{"formula": "ordered Ba0.75Sr0.25Mg2", "sg": "P3m1, No. 156", "xc": "DFT-r2SCAN", "NN Mg–Mg separation [Å]": 3.20, "shortest Ba–Mg bond length [Å]": 3.77, "shortest Sr–Mg bond length [Å]": 3.77}
{"formula": "Sn2AuAgSc2", "sg": "Pm, No. 6", "xc": "DFT-r2SCAN", "shortest Ag–Sn bond length [Å]": 2.79, "shortest Sc–Au bond length [Å]": 2.79, "shortest Au–Sn bond length [Å]": 2.80, "shortest Sc–Ag bond length [Å]": 2.80}
{"formula": "Rb4Mo5O15(SeO3)2·2H2O", "sg": "C2, No. 5", "xc": "DFT-r2SCAN", "shortest H–O bond length [Å]": 0.97, "shortest Se–O bond length [Å]": 1.67, "shortest Mo–O bond length [Å]": 1.70, "shortest Rb–O bond length [Å]": 2.85}
{"formula": "GdKFr2Br6", "sg": "Fm-3m, No. 225", "xc": "r2SCAN+rVV10", "shortest Gd–Br bond length [Å]": 2.79, "shortest K–Br bond length [Å]": 3.06, "shortest Fr–Br bond length [Å]": 4.14}
{"formula": "Sc4Ir5In", "sg": "P4/mmm", "xc": "DFT-r2SCAN", "shortest Sc–Ir bond length [Å]": 2.75, "shortest Ir–In bond length [Å]": 2.81}
{"formula": "Al5Zn2Ba", "sg": "Immm, No. 71", "xc": "DFT-r2SCAN", "shortest Zn–Al bond length [Å]": 2.52, "shortest Ba–Zn bond length [Å]": 3.35}
{"formula": "ZrPbBa2O6", "sg": "Fm-3m, No. 225", "xc": "DFT-r2SCAN", "shortest Zr–O bond length [Å]": 2.08, "shortest Pb–O bond length [Å]": 2.16, "shortest Ba–O bond length [Å]": 3.00}
{"formula": "InCaF3", "sg": "R3m, No. 160", "xc": "DFT-r2SCAN", "shortest Ca–F bond length [Å]": 2.24, "shortest In–F bond length [Å]": 2.37}
{"formula": "CdCeK2O4", "sg": "P2/m, No. 10", "xc": "DFT-r2SCAN", "shortest Ce–O bond length [Å]": 2.22, "shortest Cd–O bond length [Å]": 2.38, "shortest K–O bond length [Å]": 2.66}
{"formula": "ordered Mg3.5Zn0.5Pd", "sg": "P3m1, No. 156", "xc": "DFT-r2SCAN", "shortest Mg–Pd bond length [Å]": 2.59, "shortest Mg–Zn bond length [Å]": 2.70, "NN Mg–Mg separation [Å]": 2.88}
{"formula": "GaPd4Sr2As3", "sg": "P-4m2, No. 115", "xc": "DFT-r2SCAN", "shortest Pd–As bond length [Å]": 2.52, "shortest Pd–Ga bond length [Å]": 2.55, "shortest Sr–As bond length [Å]": 3.32}
{"formula": "CoCsPO4", "sg": "P21/c, No. 14", "xc": "r2SCAN+U", "shortest P–O bond length [Å]": 1.52, "shortest Co–O bond length [Å]": 1.94, "shortest Cs–O bond length [Å]": 3.03}
{"formula": "BiAuLa", "sg": "C2/m, No. 12", "xc": "r2SCAN+rVV10", "NN Au–Au separation [Å]": 2.74, "shortest Au–Bi bond length [Å]": 2.87, "shortest La–Au bond length [Å]": 3.23}
{"formula": "Rh2FeMo", "sg": "I4/mmm, No. 139", "xc": "DFT-r2SCAN", "shortest Fe–Rh bond length [Å]": 2.68, "shortest Mo–Rh bond length [Å]": 2.68}
{"formula": "Hf3YN4", "sg": "P63/mmc, No. 194", "xc": "DFT-r2SCAN", "shortest Hf–N bond length [Å]": 2.22, "shortest Y–N bond length [Å]": 2.44}
{"formula": "Ti2NbPd9", "sg": "P4/mmm", "xc": "DFT-r2SCAN", "shortest Ti–Pd bond length [Å]": 2.73, "NN Pd–Pd separation [Å]": 2.76, "shortest Nb–Pd bond length [Å]": 2.77}
{"formula": "Nb3Ti3Zr", "sg": "P21/m, No. 11", "xc": "DFT-r2SCAN", "NN Nb–Nb separation [Å]": 2.67, "shortest Ti–Nb bond length [Å]": 2.70, "shortest Zr–Nb bond length [Å]": 2.88}
{"formula": "Co3GaN", "sg": "Pm-3m", "xc": "DFT-r2SCAN", "shortest Co–N bond length [Å]": 1.86, "shortest Co–Ga bond length [Å]": 2.63}
{"formula": "CuSeO3", "sg": "P21/m, No. 11", "xc": "r2SCAN+rVV10", "shortest Se–O bond length [Å]": 1.70, "shortest Cu–O bond length [Å]": 1.92}
{"formula": "Sr3Au3In8", "sg": "Immm", "xc": "DFT-r2SCAN", "shortest Au–In bond length [Å]": 2.77, "shortest Sr–Au bond length [Å]": 3.27, "shortest Sr–In bond length [Å]": 3.47}
{"formula": "Ag4MgSr", "sg": "F-43m, No. 216", "xc": "DFT-r2SCAN", "NN Ag–Ag separation [Å]": 2.82, "shortest Mg–Ag bond length [Å]": 3.33, "shortest Sr–Ag bond length [Å]": 3.33}
{"formula": "Pu3NpRb4O12", "sg": "Immm, No. 71", "xc": "DFT-r2SCAN", "shortest Pu–O bond length [Å]": 1.96, "shortest Np–O bond length [Å]": 2.01, "shortest Rb–O bond length [Å]": 3.06}
{"formula": "CuPbRbBr4", "sg": "P21/m, No. 11", "xc": "r2SCAN+rVV10", "shortest Cu–Br bond length [Å]": 2.39, "shortest Pb–Br bond length [Å]": 3.00, "shortest Rb–Br bond length [Å]": 3.31}
{"formula": "RhKF6", "sg": "R-3m, No. 166", "xc": "DFT-r2SCAN", "shortest Rh–F bond length [Å]": 1.87, "shortest K–F bond length [Å]": 2.83}
{"formula": "Zn6VMg", "sg": "P4/mmm, No. 123", "xc": "DFT-r2SCAN", "shortest Mg–Zn bond length [Å]": 2.71, "shortest V–Zn bond length [Å]": 2.71, "NN Zn–Zn separation [Å]": 2.71}
{"formula": "Cu2PtSc5", "sg": "I4/mcm, No. 140", "xc": "DFT-r2SCAN", "NN Cu–Cu separation [Å]": 2.34, "shortest Sc–Cu bond length [Å]": 2.62, "shortest Sc–Pt bond length [Å]": 2.82}
{"formula": "Pd3CuAl2", "sg": "P4/mmm", "xc": "DFT-r2SCAN", "shortest Pd–Al bond length [Å]": 2.57, "shortest Pd–Cu bond length [Å]": 2.63}
{"formula": "CrMoLa2C3", "sg": "Cm, No. 8", "xc": "DFT-r2SCAN", "shortest Cr–C bond length [Å]": 1.92, "shortest Mo–C bond length [Å]": 2.07, "shortest La–C bond length [Å]": 2.51}
{"formula": "Ru3Sc5", "sg": "P4/mmm, No. 123", "xc": "DFT-r2SCAN", "shortest Sc–Ru bond length [Å]": 2.69}
{"formula": "Mg4ScLa5", "sg": "P4/mmm, No. 123", "xc": "DFT-r2SCAN", "shortest La–Mg bond length [Å]": 3.42, "shortest La–Sc bond length [Å]": 3.47}
{"formula": "Zn3P2O8", "sg": "P-1, No. 2", "xc": "DFT-r2SCAN", "shortest P–O bond length [Å]": 1.52, "shortest Zn–O bond length [Å]": 1.93}
{"formula": "phosphammite (N2H9PO4)", "xc": "r2SCAN+rVV10", "shortest H–O bond length [Å]": 1.01, "shortest N–H bond length [Å]": 1.03, "shortest P–O bond length [Å]": 1.53}